Computed values

Within SevenNet-l3i5 (machine-learned potential), PdRhCoY4 (space group P2/m, #10) is found to have a unit cell volume of 326.0 Å³ and a number of formula units Z of 2.
Ga6Fe6U (space group Immm, #71) was studied in r2SCAN, where its unit cell volume (26 atoms) equals 372.6 Å³ and its volume per atom equals 14.33 Å³.
FeCo2Pd2Pt (space group Amm2) was studied in r2SCAN, where its unit cell volume (12 atoms) equals 161.3 Å³ and its volume per atom equals 13.44 Å³.
Ga2CoBr6Cl2 (space group C2/m, #12) was studied in r2SCAN+U+rVV10, where its unit cell volume equals 639.8 Å³ and its number of atoms in the cell equals 22.
Within r2SCAN+rVV10, C5H3AgN6 (space group P21/c, #14) is found to have a unit cell volume of 612.0 Å³ and a number of atoms in the cell of 60.
SnMgCuNaS4 (space group I-4, #82) was studied in HSE06+D3, where its unit cell volume (Z = 2) equals 355.2 Å³ and its volume per atom equals 22.20 Å³.
Within LDA, Sc2SbTe (space group P4/mmm) is found to have a unit cell volume of 94.92 Å³ and a number of atoms in the cell of 4.
Within r2SCAN, Mo2Ti2GeSi (space group P4mm, #99) is found to have a unit cell volume of 94.16 Å³ and a number of formula units Z of 1.
SnCuNb (space group Pnma, #62) was studied in PBEsol, where its unit cell volume equals 201.1 Å³, its number of atoms in the cell equals 12 and its volume per atom equals 16.76 Å³.
Within PET-OMat-S (machine-learned potential), omega-phase Ti is found to have a unit cell volume of 51.43 Å³ and a number of atoms in the cell of 3.
Ga4PBi2Sb (space group I-42m, #121) was studied in PBE+D3(BJ), where its unit cell volume (16 atoms) equals 448.2 Å³.
Within r2SCAN, AlNiCu2 (space group F-43m, #216) is found to have a unit cell volume of 186.4 Å³ and a number of atoms in the cell of 16.
ScSbTe (space group P4/nmm, #129) was studied in SOGGA, where its unit cell volume (Z = 2) equals 151.9 Å³.
LaFeGe3 (space group I4mm) was studied in PBEsol, where its unit cell volume (10 atoms) equals 183.5 Å³.
Within r2SCAN+rVV10, NaBrF4 (space group I4/mcm) is found to have a unit cell volume (Z = 4) of 330.7 Å³.
Within rSCAN, GaAlSbBi (space group Pmm2, #25) is found to have a unit cell volume (4 atoms) of 123.4 Å³ and a volume per atom of 30.85 Å³.
Within rMS-RPBEl, IrMoTaTi (space group F-43m, #216) is found to have a unit cell volume (Z = 4) of 250.1 Å³ and a volume per atom of 15.63 Å³.
Within r2SCAN, V2Ti3N4 (space group C2/m, #12) is found to have a unit cell volume of 179.4 Å³ and a number of formula units Z of 2.
Within EAM (force field), AgAu2Ni (space group Cm, #8) is found to have a unit cell volume (Z = 4) of 250.1 Å³.
Within EAM (force field), W5TaTi2 (space group C2/m, #12) is found to have a unit cell volume of 263.9 Å³, a number of formula units Z of 2 and a volume per atom of 16.49 Å³.
Within HSE12s, IrSi (space group P21/c) is found to have a unit cell volume (Z = 4) of 107.9 Å³.
Within LDA, ZnMgO2 (space group P-4m2, #115) is found to have a unit cell volume (4 atoms) of 46.51 Å³.
Within MACE-MPA-0 (machine-learned potential), Mg2SnZnO4 (space group P2/m) is found to have a unit cell volume (8 atoms) of 93.74 Å³ and a volume per atom of 11.72 Å³.
POBr2F (space group Pnma, #62) was studied in HSE06+D3, where its unit cell volume equals 510.8 Å³, its number of formula units Z equals 4 and its volume per atom equals 25.54 Å³.
cubic CaZrO3 (space group Pm-3m) was studied in r2SCAN, where its unit cell volume (5 atoms) equals 69.63 Å³.
Within MACE-MPA-0 (machine-learned potential), Sc2TaNbO8 (space group C2) is found to have a unit cell volume of 273.9 Å³, a number of formula units Z of 2 and a volume per atom of 11.41 Å³.
Within r2SCAN+rVV10, Ca2EuP2 (space group P-3m1) is found to have a unit cell volume (5 atoms) of 136.1 Å³ and a volume per atom of 27.22 Å³.
tetragonal PbCsI3 was studied in PET-OMat-S (machine-learned potential), where its unit cell volume equals 506.7 Å³ and its number of formula units Z equals 2.
Within r2SCAN, AlAgCoTi (space group P4mm, #99) is found to have a unit cell volume (4 atoms) of 56.97 Å³.
Ta4TiWMo10 (space group Cmmm) was studied in HSE06, where its unit cell volume (Z = 2) equals 511.3 Å³.
TiWC2 (space group R-3m, #166) was studied in vdW-DF3-opt1, where its unit cell volume (hexagonal axes) equals 121.4 Å³, its number of atoms in the cell equals 12 and its volume per atom equals 10.11 Å³.
Ga6P2As3Sb (space group Cm, #8) was studied in PBEsol, where its unit cell volume equals 543.3 Å³, its number of atoms in the cell equals 24 and its volume per atom equals 22.64 Å³.